{"compound": "AgAuPdY(1 0 0)", "space_group": "I-4m2", "system": "film thickness 8.3 Å", "method": "r2SCAN meta-GGA", "mean distance to the closest neighbouring atom [angstrom]": 2.893, "slab thickness between the outermost nuclei [angstrom]": 6.621, "minimum nearest-neighbour distance [angstrom]": 2.817}
{"compound": "Cs2Rb3AuP2", "space_group": "P63/mmc", "method": "r2SCAN+rVV10", "hull distance [meV atom⁻¹]": 1, "atomization energy per atom [eV/atom]": 2.34, "mass per unit volume [g/cm3]": 4.37, "heat of formation with spin-orbit effects included [eV/atom]": -0.473}